First-principles data

rev-vdW-DF2 run on LiCu2Bi8As (P3m1) finished: unit cell volume = 352.6 Å³, number of formula units Z = 1
hybrid DFT (HSE06) run on AgPd2SrBa (C2, no. 5) finished: unit cell volume (Z = 2) = 261.9 Å³
r2SCAN+rVV10 run on realgar (arsenic monosulfide) (P2_1/c, no. 14) finished: unit cell volume (32 atoms) = 790.1 Å³
r2SCAN+rVV10 run on Eu2NI (R-3m, no. 166) finished: unit cell volume (hexagonal axes, Z = 3) = 291.1 Å³
DFT (PBEsol) run on TiGe2O6 (C2/c, no. 15) finished: unit cell volume (36 atoms) = 464.8 Å³, volume per atom = 12.91 Å³
hybrid DFT (HSE06) run on LuRh3B2 (P6/mmm) finished: unit cell volume = 76.43 Å³, number of formula units Z = 1, volume per atom = 12.74 Å³
MACE-MPA-0 (machine-learned potential) run on TiSi2-type titanium digermanide finished: unit cell volume (Z = 8) = 385.1 Å³
DFT (r2SCAN) run on Sc2SSe2 (Immm, no. 71) finished: unit cell volume = 232.8 Å³, number of atoms in the cell = 10
DFT (r2SCAN) run on MoF3 (molybdenum(III) fluoride) (R-3c, no. 167) (remark: not the ground state) finished: unit cell volume (hexagonal axes, 24 atoms) = 332.2 Å³, volume per atom = 13.84 Å³
r2SCAN+rVV10 run on PtNbS3Se (P3m1, no. 156) finished: unit cell volume (Z = 1) = 120.3 Å³
DFT (r2SCAN) run on Au2Ti8C3N3 (P-3m1, no. 164) finished: unit cell volume = 187.0 Å³, number of formula units Z = 1
DFT (r2SCAN) run on Ba2AlTaO6 (barium aluminum tantalate) (Fm-3m, no. 225) finished: unit cell volume = 507.2 Å³, number of atoms in the cell = 40
PET-OMAD-S+D3(BJ) (machine-learned potential) run on thiourea (thiocarbamide) (Pnma, no. 62) finished: unit cell volume = 326.3 Å³, number of formula units Z = 4
DFT (PBEsol) run on LiIn3 (Pm-3m) finished: unit cell volume (4 atoms) = 89.42 Å³
MACE-MPA-0 (machine-learned potential) run on FeNi (P-6m2, no. 187) finished: unit cell volume (2 atoms) = 22.81 Å³, volume per atom = 11.41 Å³
DFT (r2SCAN) run on Sr3N2 (tristrontium dinitride) (R-3c, no. 167) finished: unit cell volume (hexagonal axes) = 679.4 Å³, number of formula units Z = 6
r2SCAN+D3(BJ)+SOC run on AlHgZnKS4 (C2, no. 5) finished: unit cell volume (Z = 2) = 369.2 Å³, volume per atom = 23.08 Å³
MACE-MPA-0 (machine-learned potential) run on Cd3SiO5 (cadmium oxyorthosilicate) (P4/nmm, no. 129) finished: unit cell volume (Z = 2) = 242.4 Å³, volume per atom = 13.47 Å³
PET-OMat-S (machine-learned potential) run on NbTaP2 (Cm, no. 8) finished: unit cell volume = 385.1 Å³, number of formula units Z = 6, volume per atom = 16.04 Å³
DFT (PBEsol) run on Bi2O2Se (I4/mmm) finished: unit cell volume (Z = 2) = 182.3 Å³, volume per atom = 18.23 Å³
DFT (r2SCAN) run on Au4Rb (Cmcm, no. 63) finished: unit cell volume = 637.0 Å³, number of atoms in the cell = 20
DFT (PBEsol) run on AlGaAsSb (R3m, no. 160) finished: unit cell volume (hexagonal axes) = 618.4 Å³, number of atoms in the cell = 24
DFT (PBE) run on AlScN2 (P4/mmm, no. 123) finished: unit cell volume = 40.70 Å³, number of atoms in the cell = 4, volume per atom = 10.18 Å³
r2SCAN+U run on VKCl3 (P6_3/mmc, no. 194) finished: unit cell volume = 252.4 Å³, number of formula units Z = 2